Simulation summary

Crystal & Space group & Functional & Result \\
\hline
TiPtNi₂Si₈ & Cmmm & PET-OMat-S (machine-learned potential) & unit cell volume (Z = 2) 356.1 Å³ \\
Ti₂C & Fd3̄m & DFT (PBEsol) & volume of the conventional unit cell 624.8 Å³; number of atoms in the cell 48; volume per atom 13.02 Å³ \\
C₅H₅BrIN & P2₁/m & rVV10 & unit cell volume (26 atoms) 373.3 Å³ \\
Sr₂PdLiAs₂ & P6̄m2 & r2SCAN meta-GGA & volume of the conventional unit cell 141.7 Å³; number of formula units Z 1 \\
KCuS & Cmcm & DFT (PBEsol) & unit cell volume 252.3 Å³; number of formula units Z 4; volume per atom 21.03 Å³ \\
Hf₄Zr₃N₇ & R3̄m & DFT (PBEsol) & conventional cell volume (hexagonal axes) 484.3 Å³; number of atoms in the cell 42 \\
Zn₃Hg₂Se₂Te₃ & Cm & Stillinger-Weber (force field) & conventional cell volume (20 atoms) 563.7 Å³ \\
Sr₄Sn₁₁MoO₁₆ & P1 & r2SCANh & volume of the unit cell (Z = 1) 593.3 Å³; volume per atom 18.54 Å³ \\